crystal; symmetry; theory; result
NaAg2; Fd-3m; GGA-PBE; "cell volume (Z = 8) 515.3 Å³; volume per atom 21.47 Å³"
SrNi₂As₂; P4/nmm; GGA-PBE; "volume of the unit cell 176.8 Å³; number of atoms in the cell 10"
Pt₂VTeSe₅; Cm; WC; "volume of the conventional unit cell 382.1 Å³; number of atoms in the cell 18"
TiMnIrPt; Pmmm; GGA-PBEsol; "volume of the unit cell 55.37 Å³; number of atoms in the cell 4; volume per atom 13.84 Å³"
CoCu₂Al₃; P4/mmm; GGA-PBEsol; unit-cell volume (6 atoms) 74.01 Å³
SrB2C2; I4/mcm; PET-OMat-S (machine-learned potential); conventional cell volume (20 atoms) 240.1 Å³
monoclinic yttrium niobate; -; MACE-MPA-0 (machine-learned potential); "unit cell volume 308.8 Å³; number of atoms in the cell 24"
wurtzite indium antimonide; -; PET-OMAD-S+D3(BJ) (machine-learned potential); "unit cell volume 133.3 Å³; number of atoms in the cell 4"
KZr2CO2; P-3m1; r2SCAN meta-GGA; "volume of the conventional unit cell 83.34 Å³; number of formula units Z 1; volume per atom 13.89 Å³"
PrTaO4; C2/c; HSE06 hybrid DFT; "unit cell volume (Z = 4) 324.0 Å³; volume per atom 13.50 Å³"
Y₄Co₃In₁₆; P4/mmm; r2SCAN meta-GGA; "unit-cell volume 513.4 Å³; number of atoms in the cell 23; volume per atom 22.32 Å³"
Li₂BiNbO₆; R3; MACE-MPA-0 (machine-learned potential); cell volume V (hexagonal axes, 30 atoms) 350.1 Å³
cubic silver oxide; Pn-3m; GGA-PBEsol; "conventional cell volume 104.1 Å³; number of formula units Z 2"
Pb2PdBr6; P21/c; r2SCAN+rVV10; volume of the conventional unit cell (Z = 2) 518.4 Å³
CoAlSi; P2₁/m; DFT-LDA; "unit cell volume 77.90 Å³; number of formula units Z 2; volume per atom 12.98 Å³"
BaSrZrSnO₆; I-4; SCAN; "cell volume (Z = 2) 280.6 Å³; volume per atom 14.03 Å³"
BaCa₃Ge₂; Pmc2₁; HSE06 hybrid DFT; "conventional cell volume 374.0 Å³; number of formula units Z 2"
NiVP₂; P6₃/mmc; HSE06 hybrid DFT; "unit cell volume 100.2 Å³; number of atoms in the cell 8"
TiTaCo₂Si₂; Amm2; PET-OMat-S (machine-learned potential); volume of the conventional unit cell (Z = 2) 159.1 Å³
Cu2GeSSe2; Cmc21; r2SCAN meta-GGA; "volume of the unit cell (Z = 4) 489.6 Å³; volume per atom 20.40 Å³"
BaSrF₄; P4/nmm; PET-MAD-S 1.6 (machine-learned potential); "conventional cell volume 215.4 Å³; number of atoms in the cell 12"
NaTe; C2/m; vdW-DF-cx; "unit cell volume 246.5 Å³; number of atoms in the cell 8"
NaSrVO4; Cmcm; r2SCAN meta-GGA; "volume of the conventional unit cell 428.4 Å³; number of atoms in the cell 28"
3R-niobium disulfide; R3m; r2SCAN+D3(BJ); "unit cell volume (hexagonal axes) 175.0 Å³; number of formula units Z 3"
MgCoRhO₄; Imma; r2SCAN meta-GGA; "volume of the unit cell 287.8 Å³; number of formula units Z 4"
InTe; P63/mmc; SevenNet-0+D3(BJ) (machine-learned potential); "cell volume (Z = 4) 284.7 Å³; volume per atom 35.59 Å³"
CoAlCrBSe₆; R3; r2SCAN+rVV10; "volume of the conventional unit cell (hexagonal axes) 2227 Å³; number of atoms in the cell 120"
Pt2Ni2GeSi; P4mm; MACE-MPA-0 (machine-learned potential); unit-cell volume (6 atoms) 80.38 Å³
RuNiCo4; C2/m; GGA-PBEsol; volume of the conventional unit cell (12 atoms) 140.7 Å³
In₃GaS₄; Cm; rev-vdW-DF2; "cell volume 407.2 Å³; number of atoms in the cell 16"
C₁₃H₁₀I₂N₂O; C2/c; r2SCAN+rVV10; "cell volume 1288 Å³; number of formula units Z 4; volume per atom 11.50 Å³"
TiMnRu₂; P4/mmm; GGA-PBEsol; cell volume V (Z = 1) 53.83 Å³